Calculated properties

La2SSeH2 (space group P-3m1) by LDA → calculated band gap 1.92 eV
Ag7PbP3S12 (space group P21/c), on the r2SCAN structure by G0W0 from r2SCAN, plus r2SCAN's shift by spin-orbit coupling → calculated band gap 2.54 eV [measured: Ag7PbP3S12 (monoclinic): band gap 2.09 eV]